Calculations on Nb1 Sc1 Sn1 [No. 129] with PBEsol+DMFT yield a Sommerfeld parameter γ of 9.315 mJ/(mol K²).
Calculations on Ru2CoPt4Cu [P4/mmm] (-1% biaxial strain in the (001) plane) with PBEsol+DMFT yield a Sommerfeld parameter γ of 79.224 mJ/(mol K²).
Calculations on Ag1 Ge1 Pd2 Si2 Y3 [No. 38] with PBEsol+DMFT yield a Sommerfeld parameter γ of 13.257 mJ/(mol K²).
Calculations on D019 WCo3 [P63/mmc] with PBEsol+DMFT yield a Sommerfeld parameter γ of 16.336 mJ/(mol K²).
Calculations on Al1 Ga1 Ni2 [No. 225] with PBEsol+DMFT yield a Sommerfeld parameter γ of 4.152 mJ/(mol K²).
With PBEsol+DMFT, we obtain for Bi1 Sb1 Ti2 [No. 166] a Sommerfeld parameter γ of 12.016 mJ/(mol K²).
Calculations on In1 Mg1 Ni1 Pt1 [No. 216] (pressurized to 6 GPa) with PBEsol+DMFT yield a Sommerfeld parameter γ of 5.428 mJ/(mol K²).
Calculations on Se2 Te2 V1 Zr1 [No. 10] with PBEsol+DMFT yield a Sommerfeld parameter γ of 34.572 mJ/(mol K²).
Calculations on Ge2 Pt1 Ru1 Si2 [No. 166] with PBEsol+DMFT yield a Sommerfeld parameter γ of 6.348 mJ/(mol K²).
Calculations on A15 V3Au [Pm-3n] (-1% uniaxial strain along [110]) with PBEsol+DMFT yield a Sommerfeld parameter γ of 38.028 mJ/(mol K²).
With PBEsol+DMFT, we obtain for Ir2PtNi [I-4m2] (+1.5% biaxial strain in the (001) plane) a Sommerfeld parameter γ of 15.372 mJ/(mol K²).
Calculations on As2 Cu1 Na2 Ni1 [No. 187] with PBEsol+DMFT yield a Sommerfeld parameter γ of 8.334 mJ/(mol K²).
With PBEsol+DMFT, we obtain for L10 TiAl a Sommerfeld parameter γ of 5.786 mJ/(mol K²).
Calculations on La2Co3Ir3Rh4 [Imm2] with PBEsol+DMFT yield a Sommerfeld parameter γ of 100.87 mJ/(mol K²).
Calculations on C2 Cd2 Ta1 Ti3 [No. 156] with PBEsol+DMFT yield a Sommerfeld parameter γ of 15.816 mJ/(mol K²).
Calculations on Cr1 Si2 Ti2 [No. 127] with PBEsol+DMFT yield a Sommerfeld parameter γ of 6.660 mJ/(mol K²).